DFT results

Compound & Symmetry & Case & Method & Remark & Result \\
\hline
ZrZnGaAl & #47 & - & r2SCAN & - & bulk modulus B0 113 GPa \\
Ag2CdSiTe4 & #121 & V_{Ag} center & DD-RSH-CAM & - & (0/-1) thermodynamic transition level above the valence band edge 0.04 eV; (0/-1) thermodynamic transition level below the conduction band edge 1.28 eV \\
HfNi6Si4 & #187 & - & r2SCAN & metallic, and in good metals electrons carry most of the heat & K/μ 2.46; compressional wave velocity 6.27 km/s; speed of sound (transverse waves) 3.22 km/s; mean acoustic wave velocity 3.60 km/s; θD 469 K; κ_min 1.4 W/m·K \\
PbMg6O8 & Fm-3m & - & r2SCAN & - & V/N 11 Å3/atom \\
LaMg2Sn & P4/mmm & - & r2SCAN & - & mean Bader atomic volume of lanthanum 26.6 Å^3; mean Bader atomic volume of magnesium 17.3 Å^3; mean Bader atomic volume of tin 46.3 Å^3 \\
Sc3RuAl3Sn2 & #189 & - & r2SCAN & - & R(450 nm) 53 %; R(550 nm) 45 %; R(633 nm) 45 %; R(650 nm) 47 % \\
TaWRu2Co4 & #99 & - & r2SCAN & - & a-axis length 3.693 angstrom; unit-cell parameter c 7.335 angstrom; density 13.32 g/cc; average nearest-neighbor distance 2.549 angstrom; mean separation ⟨d⟩ between tantalum and its 12 closest neighbors 2.626 angstrom \\
GaAlAsSb & #156 & - & TASK & - & me* 0.28 m0 \\
amorphous 57.5HfO2-14.9Y2O3-27.6SiO2 (mol%) & - & - & r²SCAN+rVV10 & a learned potential made the glass & Cahill-Pohl minimum thermal conductivity at room temperature 0.92 W/m·K; high-temperature amorphous limit of thermal conductivity (Cahill–Pohl) 1.0 W/m·K; longitudinal sound speed cL 4.87 km/s; transverse sound speed cT 2.59 km/s \\
La2RhAu3Zn4 & #115 & - & r2SCAN & - & Drude plasma energy ħΩ_p 4.13 eV; root-mean-square Fermi velocity 4.97 ×10⁵ m/s; product of electrical resistivity ρ and carrier mean free path λ 15.6 ×10⁻¹⁶ Ω m²; lowest plasma frequency ωp 3.74 eV; maximum plasma frequency 4.32 eV; ρ0λ along the best axis 13.8 ×10⁻¹⁶ Ω m² \\
FeC6Sn2N6 & #147 & two-dimensional crystal, 2 layers & rev-vdW-DF2+U & - & CBM depth below vacuum 1.9 eV \\
Ta4BSe5 & C2/m & - & r2SCAN & - & shear elastic modulus 55.1 GPa; Young's modulus 133 GPa; Poisson's ratio ν 0.21; density 9.58 g/cc; bulk modulus under hydrostatic loading 73.1 GPa; A^U 0.50 \\
Si2GeSn & #10 & - & r2SCAN & - & a-axis length 7.068 angstrom; lattice constant b 4.076 angstrom; unit-cell parameter c 7.109 angstrom; density 4.257 g/cc; average nearest-neighbor distance 2.458 angstrom; conventional unit cell angle β 109.5 degrees \\
Sr3SbAs & #14 & - & r²SCAN+rVV10 & - & As quadrupolar coupling constant CQ (absolute value) 39.5 MHz; highest pure quadrupole resonance frequency of arsenic 21.6 MHz \\
GeP2Se6 & #146 & - & HSE06 with spin–orbit coupling & - & intrinsic σ/τ at 600 K 0.00053 ×10¹⁸ per Ω m s; intrinsic σ/τ at 900 K 0.023 ×10¹⁸ per Ω m s \\
Pnma NiGe(001) on R-3m Bi2Se3(0001) & - & - & r²SCAN+rVV10 & this method failed a lab check: work of separation & work of separation 0.56 J/m2 \\
HfFeHg4 & #216 & - & LDA & - & net magnetization 0.3 μB/atom \\
TaVPt2Al2 & #115 & - & vdW-DF-C09 & - & lowest optical-branch frequency at the BZ center (negative for an imaginary mode) 114.5 1/cm \\
BaAg2O3 & #59 & - & r2SCAN & - & light transmittance τv of a 10 nm layer 73 %; spectral extent of optical hyperbolicity 2.41 eV; mean imaginary dielectric constant ε₂ due to interband transitions at wavelengths of 800 to 2500 nm 3.1 \\
cristobalite-type boron arsenate & #82 & O_{i} center & r²SCAN with HSE06 band edges & - & zero-phonon line energy E_ZPL for capture of a hole by the defect with charge -1 3.87 eV; relaxation energy for hole capture in charge state -1 2.08 eV; luminescence band maximum for radiative capture of a hole by the defect with charge -1 1.79 eV; full width at half maximum of the emission band at room temperature for hole capture at charge -1 0.88 eV \\
Ca4Sb2Te & #122 & - & r²SCAN+rVV10 shifted to the HSE06 gap & - & static refractive index n(0) 2.93; high-frequency dielectric constant 8.57; n at 589 nm 3.66; birefringence Δn at long wavelengths 0.027; birefringence at 589 nm 0.069; direct absorption onset at α = 1 μm⁻¹ 2.16 eV \\
m-zirconia & - & P_{O} center, site 4e at 0.43 0.17 0.66, in the growth that favours it most & r²SCAN with HSE06 band edges & further charges may be stable & charge-state +3 formation energy (EF at the VB maximum) -5.19 eV; charge-state +2 formation energy (EF at the VB maximum) -2.01 eV; charge-state +1 formation energy (EF at the VB maximum) 0.59 eV; charge-state 0 formation energy (EF at the VB maximum) 4.18 eV; charge-state -1 formation energy (EF at the VB maximum) 7.35 eV \\
cubic pyrochlore calcium pyrotantalate & - & - & r2SCAN & - & energy above hull (E_hull) 15 meV/atom; cohesion energy 6.95 eV/atom; density 6.48 g/cc; ΔEf with SOC -3.310 eV/atom \\
β-K2Hg3Ge2S8 & - & at 300 K & r²SCAN+rVV10 & - & κph ∥ a 0.94 W/m·K; lattice contribution to the b-axis thermal conductivity 0.64 W/m·K; phonon thermal conductivity parallel to c 0.87 W/m·K \\
SrAg2Au & #63 & - & r2SCAN & - & principal EFG component Vzz at the Sr site 3.92 ×10²¹ V/m²; EFG asymmetry (Sr) 0.04; Sr quadrupolar coupling constant CQ (absolute value) 28.9 MHz; highest pure quadrupole resonance frequency of strontium 4.81 MHz; principal EFG component Vzz at the Ag site 2.23 ×10²¹ V/m²; EFG asymmetry (Ag) 0.37 \\
Hf2VC3 & I4/mmm & (110) surface, 9.0 Å film & r2SCAN & - & calculated VBM–CBM gap 0.0 eV \\
ZrNi3Zn2 & P-3m1 & (10-10) surface, 3.6 Å film & HSE06 & - & electronic density of states near the Fermi level (within about 0.2 eV) 0.254 states/eV per atom \\
AlTi3Si3O12N & #146 & - & r2SCAN & without LO-TO splitting & highest Γ-point phonon frequency 983 1/cm \\
CsAcMgTe3 & #11 & - & r²SCAN+rVV10 & - & shortest Mg–Te distance 2.75 angstrom; shortest Ac–Te distance 3.29 angstrom; shortest Cs–Te distance 3.84 angstrom \\
BaCaLaBiO6 & #2 & - & r2SCAN & - & me* 0.66 m0 \\
RbCu2Sc3Te6 & #12 & - & r²SCAN+rVV10 & - & electron occupation of the 4p subshell per rubidium atom 6.0; band center ε_4p − E_VBM of occupied Rb states -12.34 eV; electron occupation of the 3d subshell per copper atom 9.8; band center ε_3d − E_VBM of occupied Cu states -2.80 eV; electron occupation of the 3d subshell per scandium atom 1.7; band center ε_3d − E_VBM of occupied Sc states -2.81 eV \\
InAs3O9 & #9 & mobile holes (h⁺) & HSE06 with spin–orbit coupling & - & (S²σ/τ)_max at room temperature 6.4 ×10¹⁰ W/(m K² s); (S²σ/τ)_max at T = 600 K 7.7 ×10¹⁰ W/(m K² s); (S²σ/τ)_max at T = 900 K 7.6 ×10¹⁰ W/(m K² s) \\